CsIn4Cl5 (space group I4/m, tetragonal) / PET-OMAD-S (machine-learned potential) (remark: without LO-TO splitting) / highest-frequency Γ mode without LO–TO splitting: 169 cm-1
Sc3S4 (space group C2/m, monoclinic) / r2SCAN / bulk elastic modulus: 77 GPa
Rb4La3BiS8 (space group R-3m) / r2SCAN shifted to the HSE06 gap+SOC / ordinary-ray index of refraction at a wavelength of 589 nm: 2.51 / refractive index for 589 nm light polarised parallel to the c-axis: 2.30
Sr0.5Pb0.5Zr0.75Sn0.25O3/Ca0.5Pb0.5HfO3 heterostructure, (001) orientation, at the in-plane lattice constant of BaHf0.75Ti0.25O3 / a dielectric-dependent hybrid+SOC (remark: this method failed a lab check: barrier for electrons) / conduction band offset ΔE_c (positive if lower in Sr0.5Pb0.5Zr0.75Sn0.25O3): 0.192 eV
HfI3 (space group P63/mcm, hexagonal) / r2SCAN+rVV10 / volume-specific absorption cross-section σ_abs/V of a small sphere in H₂O (400–700 nm): 1.3 μm²/μm³ / volume-specific absorption cross-section σ_abs/V of a small sphere in H₂O (700–1350 nm): 11 μm²/μm³
CaYbInSe4 (space group Pnma, orthorhombic) / r2SCAN+rVV10 / net magnetic moment μ: 0.0 μ_B/atom
Tl2AgPbBr5 (space group Cmc21, orthorhombic) / r2SCAN+rVV10 / distance to the convex hull: 17 meV/atom / energy of cohesion: 2.91 eV/atom / volumetric mass density: 6.55 g/cm3 / energy of formation including the spin-orbit interaction: -0.800 eV/atom
K2MnCl4Br2 (space group I4/mmm, tetragonal), +2.4% biaxial strain parallel to (001) / MACE-MPA-0 (machine-learned potential) / ΔE vs. the undeformed cell: 2.059 meV/atom / mean in-plane stress σ_∥ (positive = tensile): 0.464 GPa
Zr2TiS5Se (space group Cm, monoclinic) / r2SCAN / calculated smallest direct gap: 0.750 eV
Rh5Pt4Zn (space group Pmmm, orthorhombic) / r2SCAN / D(E_F): 1.48 per eV per atom
RbFeTeO6 (space group P312, trigonal) / r2SCAN+U / Curie point: 3.7 K / mean-field estimate of the ordering temperature: 7.8 K / paramagnetic Curie temperature θ_p: 7.8 K / magnon energy bandwidth: 2.0 meV
Pb0.733Sc0.267Se (space group Fm-3m), random alloy / HSE06 (remark: The cell didn't keep the structure that is given, since its atoms moved up to 1.1 Å from their sites and it was strained by 9%, so its values are those of a distorted form) / calculated band gap: 0.8 eV
LaHoS3 (space group P21/m, monoclinic) / r2SCAN / average La Bader charge: 1.93 e / average Ho Bader charge: 1.97 e / average S Bader charge: -1.30 e
CuCoAlO4 (space group P4122, tetragonal) / r2SCAN+U / number of electrons in occupied 2p states per O atom: 5.1 / O 2p-band center vs. VBM (occupied states): -3.54 eV
CaAl2O4 (space group P21/m, monoclinic), Al_i center / DD-RSH-CAM / trap level E_t − E_v (3+/2+): 4.45 eV / trap depth E_c − E_t (3+/2+): 4.32 eV / trap level E_t − E_v (2+/+): 5.25 eV / trap depth E_c − E_t (2+/+): 3.53 eV / trap level E_t − E_v (+/0): 7.51 eV / trap depth E_c − E_t (+/0): 1.26 eV
ordered Al0.5Ga0.5N (space group Cmmm, orthorhombic) / HSE06 / volumetric mass density: 4.564 g/cm3 / mean NN distance: 1.889 Å / a-axis lattice constant: 7.517 Å / lattice parameter b: 7.688 Å / lattice parameter c: 3.141 Å / Ga–neighbour distance averaged over the 4 closest atoms: 1.946 Å